formula; space group; functional; remark; result
Ta5As6; P63/mcm, hexagonal; DFT (PBEsol); -; "cell volume V 398.8 Å³; number of formula units Z 2"
Gd4Cr4SiO20; I41/a, tetragonal; DFT (r2SCAN); -; "unit cell volume 1451 Å³; number of formula units Z 4; volume per atom 12.51 Å³"
GeAl2HfO6; P4/mmm, tetragonal; DFT (PBE); -; "cell volume 99.35 Å³; number of formula units Z 1"
MgSbSe2Br; C2/m; DFT (PBEsol); -; "volume of the conventional unit cell (20 atoms) 507.8 Å³; volume per atom 25.39 Å³"
MnZnPI; P3m1, trigonal; DFT (PBE); not the ground state; cell volume V (4 atoms) 94.10 Å³
H2As2ZrO6; P-3m1, trigonal; rVV10; -; "unit-cell volume (11 atoms) 152.1 Å³; volume per atom 13.83 Å³"
TiPtAu7; Imm2; SG4; doubtful: it relaxed to a cell whose proportions differ from the given one's by over 8%; "cell volume 297.8 Å³; number of atoms in the cell 18"
Zn2Cd3SeS4; Cm, monoclinic; DFT (PBEsol); -; "cell volume V 459.9 Å³; number of formula units Z 2"
TlBaTaSe4; P21/m, monoclinic; r2SCAN+rVV10; -; "unit cell volume 452.8 Å³; number of atoms in the cell 14"
Ti2AlAs3; P-6m2, hexagonal; DFT (PBEsol); -; "conventional cell volume (6 atoms) 104.3 Å³; volume per atom 17.38 Å³"
ordered HgTe0.5S0.5; R-3m, rhombohedral; DFT (PBEsol); -; "cell volume V (hexagonal axes) 285.0 Å³; number of atoms in the cell 12"
ordered Ga0.2Al0.8P0.4As0.6; R3m, rhombohedral; PET-OMat-S (machine-learned potential); -; cell volume (hexagonal axes, 30 atoms) 673.8 Å³
MnPdP; P-62m, hexagonal; DFT (r2SCAN); -; volume of the conventional unit cell (9 atoms) 130.5 Å³
ordered Zn0.25Hg0.75S; P63mc, hexagonal; DFT (PBEsol); -; "unit cell volume 380.3 Å³; number of atoms in the cell 16"
LiHg2PS4; Pmn21, orthorhombic; DFT (r2SCAN); -; "conventional cell volume 370.1 Å³; number of atoms in the cell 16; volume per atom 23.13 Å³"
Sn4Ge3C; P-43m; PET-OMAD-S (machine-learned potential); -; "unit cell volume 199.1 Å³; number of atoms in the cell 8"